Na₃Er(PO₄)₂ [C2/m]; r2SCAN; DOS effective mass m_d* of the conduction band 0.49 mₑ; effective density of states in the conduction band at room temperature 8.6e+18 cm⁻³; ΔE to next CB 1.11 eV; m_h* 4.4 mₑ; valence-band density-of-states effective mass 7.0 mₑ; effective density of states at the valence band edge at room temperature 4.7e+20 cm⁻³
KNa2PbF8 [P2/m]; r2SCAN; DOS effective mass m_d* of the conduction band 20 mₑ; effective density of states in the conduction band at room temperature 2.3e+21 cm⁻³; energy separation to the next conduction band of the same spin 1.74 eV; valence-band density-of-states effective mass 24 mₑ; effective density of states at the valence band edge at room temperature 2.9e+21 cm⁻³; ΔE to next VB (same spin) 0.16 eV